Computed values

DFT (PBEsol) gives Ca2Pt4SnSi3 (P-4m2, no. 115) an average DOS within approximately ±0.4 eV of the Fermi level of 0.425 states/eV per atom.
DFT (LDA) gives IrGa2 (Immm, no. 71) an average DOS within approximately ±0.4 eV of the Fermi level of 0.403 states/eV per atom.
DFT (PBEsol) predicts that substitutional chromium on the manganese site (Cr_{Mn}) in MnNi3S4 (P-43m, no. 215) (substitution level 1/4) has an average DOS within approximately ±0.4 eV of the Fermi level of 0.672 states/eV per atom.
HISS predicts that substitutional arsenic on the silicon site (As_{Si}) in LaCu2GeSi (I4mm, no. 107) (substitution level 1/5) has an average DOS within approximately ±0.4 eV of the Fermi level of 0.181 states/eV per atom.
hybrid DFT (HSE06) predicts that ZrTi3B2 (P-1) (-1.5% biaxial strain in the (100) plane) has an average DOS within approximately ±0.4 eV of the Fermi level of 0.424 states/eV per atom, an energy difference ΔE with respect to the unstrained lattice of 7.251 meV atom⁻¹ and an average in-plane stress (σxx + σyy)/2 (tensile > 0) of -5.777 GPa.
hybrid DFT (HSE06) gives Bi substituting for Nb in Nb3Ir (Pm-3n) (1 in 24) an average DOS within approximately ±0.4 eV of the Fermi level of 0.500 states/eV per atom.
r2SCAN-L gives C substituting for N (next to 1 Al) in Ga2AlNAs2 (P3m1) (12.5% C) an average DOS within approximately ±0.4 eV of the Fermi level of 0.109 states/eV per atom.
optB86b-vdW gives Ir5Co (P4/mmm, no. 123) an average DOS within approximately ±0.4 eV of the Fermi level of 1.068 states/eV per atom and a maximum local spin moment of 1.091 μB.
DFT (r2SCAN) gives Rb2MoWCl12 (R-3m, no. 166) (biaxially strained by +4.5% in the (0001) plane, cell otherwise fixed) (remark: doubtful: the average over energy may be far from the value at the Fermi level itself, and can even change the other way) an average DOS within approximately ±0.4 eV of the Fermi level of 0.464 states/eV per atom.
DFT (PBEsol) gives Ca3YSc2Pt6 (C2, no. 5) an average DOS within approximately ±0.4 eV of the Fermi level of 0.499 states/eV per atom, a Hill shear modulus of 30.66 GPa, a polycrystalline Young's modulus (Hill) of 82.41 GPa, a highest phonon frequency at q = 0 for the cell used in the calculation of 234.8 cm^-1, a mixing enthalpy with respect to Amm2 CaYPt2 and Amm2 CaScPt2 of 2.372 meV atom⁻¹ and a polycrystalline Poisson's ratio ν (Hill average) of 0.344.
DFT (PBEsol) predicts that Ni2AuCu6Sn3 (Imm2) (at 20 GPa) has an average DOS within approximately ±0.4 eV of the Fermi level of 0.360 states/eV per atom.
OFR2 predicts that Y3Sb2Se (C2/m, no. 12) has an average DOS within approximately ±0.4 eV of the Fermi level of 0.317 states/eV per atom.
hybrid DFT (HSE06) predicts that substitutional lithium on the copper site (Li_{Cu}) in SrCu2O3 (Cmmm, no. 65) (substitution level 1/12) has an average DOS within approximately ±0.4 eV of the Fermi level of 0.199 states/eV per atom.
r2SCAN+D3(BJ)-ATM predicts that a neutral nitrogen vacancy (V_{N}) (site 2 of 4) in ordered Zr0.625Ti0.375N (Cmm2, no. 35) (supercell of 32 atoms) has an average DOS within approximately ±0.4 eV of the Fermi level of 0.374 states/eV per atom.
DFT (PBEsol) gives NbMo5CN5 (Pm, no. 6) an average DOS within approximately ±0.4 eV of the Fermi level of 0.428 states/eV per atom.
DFT (r2SCAN) predicts that Ga5Al7 (C2/m, no. 12) has an average DOS within approximately ±0.4 eV of the Fermi level of 0.402 states/eV per atom.
DFT (r2SCAN) predicts that Ag7AuCuSn2 (Cm, no. 8) has an average DOS within approximately ±0.4 eV of the Fermi level of 0.276 states/eV per atom.
PBEsol+SOC gives B2 LuZn (Pm-3m) an average DOS within approximately ±0.4 eV of the Fermi level of 0.768 states/eV per atom.
DFT (PBEsol) gives PbGe5 (P-4m2, no. 115) an average DOS within approximately ±0.4 eV of the Fermi level of 0.146 states/eV per atom.
BLYP gives TaRuFeZn (Imm2) an average DOS within approximately ±0.4 eV of the Fermi level of 0.894 states/eV per atom, a spin polarisation of the electronic states near the Fermi level of -44.43 % and a maximum local spin moment of 0.685 μB.
hybrid DFT (HSE06) gives a neutral Nb vacancy (next to 2 Nb and 6 Ta) in Ta13Nb3 (Amm2) (32-atom cell) (remark: doubtful) an average DOS within approximately ±0.4 eV of the Fermi level of 0.973 states/eV per atom.
HISS predicts that a neutral calcium vacancy (V_{Ca}) in SrCaAuAl (Amm2, no. 38) (supercell of 24 atoms) has an average DOS within approximately ±0.4 eV of the Fermi level of 0.581 states/eV per atom.
DFT (PBEsol) gives Mg2Y (I4_1/amd, no. 141) an average DOS within approximately ±0.4 eV of the Fermi level of 0.988 states/eV per atom.
DFT (LDA) predicts that substitutional boron on the tellurium site (B_{Te}) in NiAs-type scandium monotelluride (B doping level: 12.5%) has an average DOS within approximately ±0.4 eV of the Fermi level of 0.622 states/eV per atom.
DFT (PBEsol) gives BaMgPdCd (Cm, no. 8) an average DOS within approximately ±0.4 eV of the Fermi level of 0.556 states/eV per atom and a highest phonon frequency at q = 0 for the cell used in the calculation of 261.0 cm^-1.
DFT (r2SCAN) predicts that Ba3HfTi2P6 (C2/m, no. 12) has an average DOS within approximately ±0.4 eV of the Fermi level of 0.231 states/eV per atom, a highest phonon frequency at q = 0 for the cell used in the calculation of 323.5 cm^-1 and a mixing enthalpy with respect to R-3m BaTiP2 and R-3m BaHfP2 of 7.910 meV atom⁻¹.
DFT (r2SCAN) predicts that WCr2PtC (P4/mmm, no. 123) ((001) in-plane biaxial strain of -0.5%) has an average DOS within approximately ±0.4 eV of the Fermi level of 0.676 states/eV per atom, a maximum local spin moment of 1.832 μB, an energy difference ΔE with respect to the unstrained lattice of 1.013 meV atom⁻¹ and an average in-plane stress (σxx + σyy)/2 (tensile > 0) of -2.676 GPa.
TPSS gives B2 MoW (Pm-3m) (1 + 1 superlattice) an average DOS within approximately ±0.4 eV of the Fermi level of 0.533 states/eV per atom.
optPBE-vdW predicts that a neutral carbon vacancy (Vac_{C}) (next to 6 Ti) in Ti7VC4 (R3m, no. 160) (supercell of 24 atoms) has an average DOS within approximately ±0.4 eV of the Fermi level of 0.819 states/eV per atom.
DFT (LDA) gives Fe8Ga2AlZn (P-1, no. 2) an average DOS within approximately ±0.4 eV of the Fermi level of 0.479 states/eV per atom, a spin polarisation of the electronic states near the Fermi level of -16.17 % and a maximum local spin moment of 2.380 μB.
DFT (r2SCAN) gives CrPd2 (P2_1/m, no. 11) ((001) in-plane biaxial strain of -2.4%) an average DOS within approximately ±0.4 eV of the Fermi level of 0.944 states/eV per atom and a maximum local spin moment of 3.355 μB.
DFT (PBEsol) gives substitutional silver on the magnesium site (Ag_{Mg}) in MgHf2C (P6_3/mmc, no. 194) (substitution level 1/8) an average DOS within approximately ±0.4 eV of the Fermi level of 0.651 states/eV per atom.